Calculated properties

YFeAsS (#129); SevenNet-l3i5 (machine-learned potential) (remark: doubtful: it relaxed to a cell whose proportions differ from the given one's by over 8%); unit cell volume 146.5 Å³; number of formula units Z 2
BiGaNi$_{2}$Hf$_{2}$ (#122); hybrid DFT (HSE06); cell volume (24 atoms) 433.9 Å³
Ba3CaCo2O8 (P-3m1); DFT-PBEsol (remark: not the ground state); unit cell volume 221.8 Å³; number of atoms in the cell 14
CdSr$_{3}$F$_{8}$ (#221); PET-MAD-S 1.6 (machine-learned potential); conventional cell volume (12 atoms) 184.3 Å³
rock-salt mercury selenide; mBEEF; conventional cell volume 189.0 Å³; number of atoms in the cell 8; volume per atom 23.62 Å³
La3ScO (Pm-3m); PET-OMAD-S (machine-learned potential); unit cell volume (Z = 1) 130.7 Å³; volume per atom 26.15 Å³
cesium selenate (#62); DFT (r2SCAN); unit cell volume 611.8 Å³; number of atoms in the cell 28
ZrNi2Sb2 (I4/mmm); DFT-PBEsol; cell volume 178.0 Å³; number of atoms in the cell 10; volume per atom 17.80 Å³